Simulation summary

We ran r²SCAN+rVV10 on Pt$_2$GeO$_6$ (C2/m) (at a temperature of 600 K) and found that its median mean free path of heat-carrying phonons is 48 nm, its median v$_g$ of heat-carrying phonons is 3.8 km/s and its median phonon lifetime (heat-carrying modes) is 13 ps. We ran r²SCAN on Y3MnGaS7 (P63) (at 600 K) and found that its median mean free path of heat-carrying phonons is 17 nm, its median v$_g$ of heat-carrying phonons is 2.7 km/s and its median phonon lifetime (heat-carrying modes) is 4.9 ps. When beta-ErLiO$_2$ (at a temperature of 600 K) is calculated with r²SCAN, the median mean free path of heat-carrying phonons is 17 nm, the median v$_g$ of heat-carrying phonons is 2.7 km/s and the median phonon lifetime (heat-carrying modes) is 5.5 ps. When Ba$_6$SeS$_5$ (C2/m) (at a temperature of 300 K) is calculated with r²SCAN+rVV10, the median mean free path of heat-carrying phonons is 85 nm, the median v$_g$ of heat-carrying phonons is 2.0 km/s and the median phonon lifetime (heat-carrying modes) is 38 ps.